[r2SCAN+U] RbCeHg2I8 (P-1): energy above hull = 49 meV/atom, density = 4.62 g/cm³
[r2SCAN+rVV10] KAuZrSe3 (P2_1/m): energy above hull = 7 meV/atom, cohesive energy = 4.35 eV/atom, density = 6.23 g/cm³, formation energy with spin-orbit coupling = -1.207 eV/atom
[r2SCAN meta-GGA] AmSiF7 (P2_1): energy above hull = 0.0 meV/atom, cohesive energy = 5.14 eV/atom, density = 5.65 g/cm³, formation energy with spin-orbit coupling = -3.693 eV/atom
[r2SCAN+U] Cs2Sr2NpO6 (C2/m): energy above hull = 22 meV/atom, density = 5.46 g/cm³
[r2SCAN+U] Co(SO4)2 (P1): energy above hull = 139 meV/atom, density = 2.81 g/cm³
[r2SCAN+rVV10] Tl2HfI2Br4 (C2/m): energy above hull = 9 meV/atom, cohesive energy = 3.46 eV/atom, density = 6.26 g/cm³, formation energy with spin-orbit coupling = -1.163 eV/atom
[r2SCAN+rVV10] KTcBrCl6 (C2): energy above hull = 72 meV/atom, cohesive energy = 2.98 eV/atom, density = 2.64 g/cm³
[r2SCAN+U] layered perovskite Rb2NiF4: energy above hull = 0.0 meV/atom, density = 4.43 g/cm³
[r2SCAN+U] Na2GaVF8 (Cmmm): energy above hull = 25 meV/atom, density = 3.50 g/cm³
[r2SCAN meta-GGA] Pb3(AsO4)2 (lead(II) arsenate) (P2_1/c): energy above hull = 0.0 meV/atom, cohesive energy = 4.29 eV/atom, density = 7.46 g/cm³, formation energy with spin-orbit coupling = -1.373 eV/atom [experiment: density 7.8 g/cm³, formation enthalpy -1.4193 eV/atom (298 K)]
[r2SCAN meta-GGA] Ba(O2)2 (barium superoxide) (P2_1/c): energy above hull = 57 meV/atom, cohesive energy = 3.89 eV/atom, density = 3.94 g/cm³
[r2SCAN+U] Ba2FeV2O9 (P2_1/m): energy above hull = 43 meV/atom, density = 4.58 g/cm³
[r2SCAN+rVV10] Sn4GeSe6 (Cc): energy above hull = 110 meV/atom, cohesive energy = 3.42 eV/atom, density = 5.05 g/cm³, formation energy with spin-orbit coupling = -0.313 eV/atom
[r2SCAN+rVV10] Ba3As2O (Pbam): energy above hull = 0.0 meV/atom, cohesive energy = 4.45 eV/atom, density = 5.59 g/cm³
[r2SCAN+U] MnRhSnO6 (P42nm): energy above hull = 80 meV/atom, density = 6.47 g/cm³, formation energy with spin-orbit coupling = -1.543 eV/atom
[r2SCAN meta-GGA] K3PdO2 (Pnnm): energy above hull = 59 meV/atom, cohesive energy = 3.08 eV/atom, density = 3.19 g/cm³
[r2SCAN+rVV10] PrTbH2Cl4 (P-6m2) (remark: 4f levels left out): energy above hull = 15 meV/atom, density = 4.44 g/cm³
[r2SCAN meta-GGA] Sr3LuIrO6 (R-3c): energy above hull = 0.0 meV/atom, cohesive energy = 5.85 eV/atom, density = 7.77 g/cm³, formation energy with spin-orbit coupling = -2.770 eV/atom
[r2SCAN meta-GGA] PuBrF2 (Cmcm): energy above hull = 17 meV/atom, cohesive energy = 5.02 eV/atom, density = 7.83 g/cm³, formation energy with spin-orbit coupling = -3.410 eV/atom
[r2SCAN meta-GGA] RbCu2VS4 (Ama2): energy above hull = 0.0 meV/atom, cohesive energy = 4.11 eV/atom, density = 3.54 g/cm³
[r2SCAN+rVV10] C8H5KO4 (Pca2_1): energy above hull = 163 meV/atom, cohesive energy = 5.37 eV/atom, density = 1.73 g/cm³
[r2SCAN+U] NaUO(PO4) (C2/c): energy above hull = 31 meV/atom, density = 5.24 g/cm³
[r2SCAN meta-GGA] AgCuO2 (P6_3/mmc): energy above hull = 0.0 meV/atom, cohesive energy = 3.62 eV/atom, density = 7.22 g/cm³
[r2SCAN meta-GGA] CuAuF4 (P-1): energy above hull = 101 meV/atom, cohesive energy = 3.15 eV/atom, density = 6.66 g/cm³, formation energy with spin-orbit coupling = -1.351 eV/atom
[r2SCAN meta-GGA] RbBiTi2O6 (C2/c): energy above hull = 74 meV/atom, cohesive energy = 5.52 eV/atom, density = 4.57 g/cm³, formation energy with spin-orbit coupling = -2.535 eV/atom
[r2SCAN+rVV10] Rb3Ce2NpS6 (C2/m): energy above hull = 0.0 meV/atom, cohesive energy = 4.94 eV/atom, density = 4.56 g/cm³, formation energy with spin-orbit coupling = -2.043 eV/atom
[r2SCAN+rVV10] C7H15B10CoS2 (P-1): energy above hull = 202 meV/atom, cohesive energy = 4.72 eV/atom, density = 1.56 g/cm³
[r2SCAN+rVV10] Na2Sc2PaSe6 (C2/m): energy above hull = 30 meV/atom, cohesive energy = 4.83 eV/atom, density = 4.93 g/cm³, formation energy with spin-orbit coupling = -1.759 eV/atom
[r2SCAN+rVV10] CsNpSiS4 (P-1): energy above hull = 0.0 meV/atom, cohesive energy = 4.83 eV/atom, density = 4.60 g/cm³, formation energy with spin-orbit coupling = -1.540 eV/atom
[r2SCAN meta-GGA] Ba2GaO3F (P4/nmm): energy above hull = 42 meV/atom, cohesive energy = 5.26 eV/atom, density = 6.23 g/cm³
[r2SCAN+rVV10] AgIn4AlTe8 (P-42m): energy above hull = 8 meV/atom, cohesive energy = 3.09 eV/atom, density = 5.58 g/cm³, formation energy with spin-orbit coupling = -0.407 eV/atom
[r2SCAN+rVV10] Cs2AgAsI6 (Fm-3m): energy above hull = 18 meV/atom, cohesive energy = 2.53 eV/atom, density = 5.10 g/cm³, formation energy with spin-orbit coupling = -0.868 eV/atom